Simulation summary

Within PET-MAD-S 1.6 (machine-learned potential), Ti<sub>4</sub>Nb<sub>5</sub> (space group P-3m1) is found to have a unit-cell volume (9 atoms) of 158.6 Å³ and a volume per atom of 17.63 Å³.

Hg<sub>3</sub>ZnTe<sub>4</sub> (space group R3m) was studied in r2SCAN meta-GGA, where its unit-cell volume (hexagonal axes, 24 atoms) equals 809.2 Å³.

Hf2Pt2InSb (space group P-4m2) was studied in DFT (PBEsol), where its unit-cell volume equals 125.8 Å³ and its number of atoms in the cell equals 6.

Within PET-OMat-S (machine-learned potential), TiVRu4Ni2 (space group Cmmm) is found to have a unit-cell volume of 209.8 Å³ and a number of atoms in the cell of 16.

Sc<sub>2</sub>H<sub>2</sub>ClBr<sub>3</sub> (space group P3m1) was studied in BEEF-vdW, where its unit-cell volume (8 atoms) equals 161.8 Å³.

Within DFT (PBEsol), Sc<sub>2</sub>Rh<sub>4</sub>ZnGe (space group R-3m) is found to have a unit-cell volume (hexagonal axes) of 347.4 Å³, a number of formula units Z of 3 and a volume per atom of 14.48 Å³.

Within SevenNet-l3i5+D3(BJ) (machine-learned potential), BiSbS<sub>2</sub>F<sub>2</sub> (space group Pmn2<sub>1</sub>) is found to have a unit-cell volume (12 atoms) of 221.1 Å³ and a volume per atom of 18.42 Å³.

Within r2SCAN meta-GGA, Na<sub>2</sub>Al<sub>4</sub>O<sub>7</sub> (space group P-3) is found to have a unit-cell volume of 133.8 Å³, a number of atoms in the cell of 13 and a volume per atom of 10.29 Å³.

CaHfS3 (space group Pnma) was studied in r2SCAN meta-GGA, where its unit-cell volume (20 atoms) equals 437.3 Å³.

Within EAM (force field), CoPt<sub>7</sub> (space group Fm-3m) is found to have a unit-cell volume of 463.8 Å³ and a number of formula units Z of 4.

Within r2SCAN meta-GGA, Mg<sub>4</sub>In<sub>3</sub>N (space group P-3m1) is found to have a unit-cell volume of 159.0 Å³ and a number of formula units Z of 1.

SmPr2Ni4Sn4 (space group Immm) was studied in DFT (PBE), where its unit-cell volume equals 464.4 Å³ and its number of atoms in the cell equals 22.

Zn7S4Se3 (space group R3m) was studied in PBEsol+D3(BJ), where its unit-cell volume (hexagonal axes, Z = 3) equals 836.9 Å³.

Au<sub>2</sub>HgSiSSe<sub>3</sub> (space group Cm) was studied in PET-MAD-S 1.6 (machine-learned potential), where its unit-cell volume (16 atoms) equals 398.6 Å³.

B2 LaMg (space group Pm-3m) was studied in PET-MAD-S 1.6 (machine-learned potential), where its unit-cell volume (2 atoms) equals 63.15 Å³ and its volume per atom equals 31.58 Å³.

TlMnHf<sub>2</sub>F<sub>11</sub> (space group C2/m) was studied in PBE+U, where its unit-cell volume equals 498.9 Å³, its number of atoms in the cell equals 30 and its volume per atom equals 16.63 Å³.

SrScSb (space group P4/nmm) was studied in vdW-DF-cx, where its unit-cell volume (6 atoms) equals 175.5 Å³.

Within r2SCAN meta-GGA, Y<sub>4</sub>B<sub>3</sub> (space group Cmcm) is found to have a unit-cell volume (140 atoms) of 2765 Å³ and a volume per atom of 19.75 Å³.

layered LiCoO2 (space group R-3m) was studied in SevenNet-l3i5 (machine-learned potential), where its unit-cell volume (hexagonal axes) equals 91.32 Å³ and its number of formula units Z equals 3.

Ba<sub>2</sub>LuAsO<sub>6</sub> (space group Fm-3m) was studied in BLYP, where its unit-cell volume equals 574.3 Å³ and its number of formula units Z equals 4.

Within r2SCAN meta-GGA, In<sub>2</sub>AlN<sub>2</sub>Sb (space group P3m1) is found to have a unit-cell volume (6 atoms) of 112.8 Å³.

Ba<sub>2</sub>Pt<sub>6</sub>SnGe (space group C2/m) was studied in r2SCAN meta-GGA, where its unit-cell volume equals 459.2 Å³ and its number of formula units Z equals 2.

SnSTe (space group F-43m) was studied in DFT (PBEsol), where its unit-cell volume equals 1341 Å³ and its number of formula units Z equals 16.

InGa<sub>2</sub>AlAs<sub>4</sub> (space group Amm2) was studied in DFT (PBEsol), where its unit-cell volume equals 384.5 Å³ and its number of atoms in the cell equals 16.

In<sub>2</sub>GeSiO<sub>7</sub> (space group Cm) was studied in DFT (PBEsol), where its unit-cell volume (22 atoms) equals 274.5 Å³ and its volume per atom equals 12.48 Å³.

C20H10F8N2 (space group P21) was studied in r2SCAN+rVV10, where its unit-cell volume equals 783.2 Å³ and its number of atoms in the cell equals 80.

Ti<sub>8</sub>NiCu<sub>3</sub> (space group P4/mmm) was studied in DFT (PBE), where its unit-cell volume equals 183.4 Å³ and its number of atoms in the cell equals 12.

Within DFT (PBEsol), Zn3Mn3Se2Te4 (space group P3m1) is found to have a unit-cell volume of 324.4 Å³ and a number of atoms in the cell of 12.

Within r2SCAN meta-GGA, Ag<sub>2</sub>AlBS<sub>4</sub> (space group P222<sub>1</sub>) is found to have a unit-cell volume (16 atoms) of 298.1 Å³ and a volume per atom of 18.63 Å³.

BaSrHf2O6 (space group P4/mmm) was studied in DFT (PBEsol), where its unit-cell volume equals 142.0 Å³ and its number of atoms in the cell equals 10.

Within r2SCAN meta-GGA, Y<sub>6</sub>Bi<sub>17</sub>NiO<sub>36</sub> (space group P1) is found to have a unit-cell volume of 1025 Å³ and a number of formula units Z of 1.

LaYGa<sub>2</sub>O<sub>6</sub> (space group P3m1) was studied in DFT (PBEsol), where its unit-cell volume (10 atoms) equals 122.0 Å³.